V5SiC2 (space group I4/mcm), (102) surface, ending in C over V / r2SCAN / E_vac − E_F 4.21 eV
orthorhombic Au3La3Pd2 (0 1 0) (space group #63), t_film = 10.5 Å / WC / E_vac − E_F 2.44 eV
trigonal Al3Au2 (12-32) (space group #164) / r²SCAN+rVV10 / E_vac − E_F 4.44 eV
Cr8Co (space group I4/mmm), (100) surface, 8.4 Å film / r2SCAN (remark: doubtful) / E_vac − E_F 3.72 eV
Ta6FeIr (space group Pm-3), (201) surface / r2SCAN / E_vac − E_F 4.29 eV
monoclinic P5Y6 (1 3 1) (space group #12) / r2SCAN / E_vac − E_F 3.32 eV
Mo3Cr (space group P4/nmm), (101) surface / r2SCAN / E_vac − E_F 3.84 eV
monoclinic Ir5Mo (0 1 0) (space group #12), t_film = 5.8 Å / r2SCAN / E_vac − E_F 5.12 eV
hexagonal BaPt (10-11) (space group #194), terminated by a half-occupied layer of Pt, with Ba beneath / r2SCAN / E_vac − E_F 2.74 eV
layered perovskite distrontium ruthenate (0 0 1) (space group #139), t_film = 6.3 Å / vdW-DF-cx / E_vac − E_F 2.22 eV
orthorhombic B4Rh5Sr2 (0 1 0) (space group #69), terminated by a half-occupied layer of Sr2Rh, with 2 B beneath / r2SCAN / E_vac − E_F 2.37 eV
hexagonal AuLuSi (10-12) (space group #187), Si-terminated, with Si and 2 Lu beneath / r2SCAN / E_vac − E_F 3.43 eV
orthorhombic CoSiTa (0 1 2) (space group #62), ISPIN = 1 / r2SCAN / E_vac − E_F 4.38 eV
tetragonal Mo2FeB2 (molybdenum iron boride) (space group #127), (1 1 0) face, B-terminated, with Mo2B2 beneath / r2SCAN / E_vac − E_F 4.95 eV
monoclinic Cr3In2O8 (1 1 0) (space group #12), O-terminated, with O and In beneath / r2SCAN / E_vac − E_F 4.85 eV
tetragonal CdIn2Li (1 0 1) (space group #123) / r2SCAN / E_vac − E_F 3.98 eV
monoclinic ordered PtSe1.5Te0.5 (space group #12), 2D slab, 3L / rVV10 / E_vac − E_F 4.83 eV
CsCl-type OsTi (1 1 0) / r2SCAN / E_vac − E_F 4.72 eV
thiospinel Cr4CuFeS8 (3 1 1), terminated by 2 S (out of 3 S), with S and Fe beneath / r2SCAN / E_vac − E_F 5.43 eV
cubic Ag2LaY (1 1 0) (space group #225), t_film = 5.2 Å / r²SCAN+SOC / E_vac − E_F 2.96 eV
HfZrS2Te2, sheet, +1% uniaxial strain in its plane, at right angles to a shortest lattice vector / r²SCAN+rVV10 (remark: doubtful) / E_vac − E_F 5.07 eV
orthorhombic Al2O5V (0 0 1) (space group #63) / r2SCAN / E_vac − E_F 5.68 eV
tetragonal TaTe4 (tantalum tetratelluride) (space group #124), (1 0 0) face / r²SCAN+rVV10 / E_vac − E_F 4.86 eV
Mo4InGeC2 (space group P-6m2), (11-20) surface, 6.2 Å film / r2SCAN / E_vac − E_F 4.10 eV